Simulation summary

1. TaNb2W2 in Cmcm, (010)-oriented surface: the study of a molecule's splitting in DFT (r2SCAN, on a path from the gas that only a learned potential relaxed) (remark: on the Nb side of (010)) barrier to splitting gaseous H2 in r2SCAN 0 eV
2. SrNi2Ga2 in P4/nmm: r2SCAN electrons per atom (filled shells, Ni 3d) 8.9, band centre from the Fermi level (filled shells, Ni 3d) -1.74 eV, electrons per atom (filled shells, Ga 4s) 1.4, band centre from the Fermi level (filled shells, Ga 4s) -6.46 eV, electrons per atom (filled shells, Ga 4p) 2.5, band centre from the Fermi level (filled shells, Ga 4p) -2.60 eV
3. BaSc2Bi2S in P4/mmm, (100)-oriented surface, top layer a half-occupied layer of BaScS, then ScBi2: r2SCAN+rVV10 tensile surface stress averaged over directions 0.6 N/m
4. C4H4N6O4 in P2_1/c: r2SCAN+rVV10 mean electron mass 3.30 electron masses
5. La3CuSnS7 in P63: HSE06 lattice constant a 10.34 Å, lattice constant c 6.086 Å, density 4.857 g/cm³, mean distance to the nearest neighbour 2.461 Å [measured: a = 10.27 Å (hexagonal), density = 4.922 g/cm³ (hexagonal, calculated from X-ray cell)]
6. tetragonal strontium molybdate, Sr self-interstitial: r2SCAN with HSE06 band edges (remark: further charges may be stable) zero phonon line (hole capture at charge +1) 3.62 eV, mean phonon energy (hole capture at charge +1) 73 meV, emission peak if radiative (hole capture at charge +1) 2.73 eV
7. SrIrIn4 in Pmma, (211)-oriented surface: r2SCAN surface energy 0.85 J/m²
8. InGeO3 in P-31m, holes in the valence band: r2SCAN + SOC highest power factor over relaxation time (300 K) 13 ×10¹⁰ W/(m K² s), highest power factor over relaxation time (600 K) 39 ×10¹⁰ W/(m K² s), highest power factor over relaxation time (900 K) 59 ×10¹⁰ W/(m K² s)